Calculated properties

Ta5Nb4Mo [P4/mmm]; r2SCAN meta-GGA; volume of the conventional unit cell (Z = 1): 177.5 Å³
CuInTe2 [I-42d]; PET-OMat-S (machine-learned potential); unit cell volume: 498.7 Å³; number of formula units Z: 4; volume per atom: 31.17 Å³
Zn2MgBeS4 [P-42m]; r2SCAN meta-GGA; unit cell volume (Z = 1): 151.2 Å³
SrPbO3 (strontium metaplumbate) [Cmcm]; GGA-PBE; unit-cell volume: 301.3 Å³; number of formula units Z: 4; volume per atom: 15.07 Å³
Ga2N [R-3m]; GFN1-xTB (tight binding); cell volume (hexagonal axes, Z = 6): 282.0 Å³; volume per atom: 15.67 Å³
GaAlN2 [R3m]; N12; volume of the unit cell (hexagonal axes, 12 atoms): 127.9 Å³
Bi2Cu3K2Rb [R-3m]; PET-MAD-S 1.6 (machine-learned potential); cell volume V (hexagonal axes): 722.5 Å³; number of atoms in the cell: 24
Ga2Al2As3Sb [C2]; PET-MAD-S 1.6 (machine-learned potential); unit cell volume: 389.5 Å³; number of formula units Z: 2
Sn3Y4La2N2 [I-4m2]; r2SCAN meta-GGA; volume of the unit cell (22 atoms): 587.2 Å³; volume per atom: 26.69 Å³
CuYSe2 [P3m1]; DFT-LDA; unit cell volume: 86.08 Å³; number of atoms in the cell: 4
NiPdCaP2 [F222]; optB88-vdW; unit cell volume (Z = 4): 320.1 Å³; volume per atom: 16.00 Å³
MgCuAl [Cmcm]; r2SCAN meta-GGA; conventional cell volume: 372.7 Å³; number of formula units Z: 8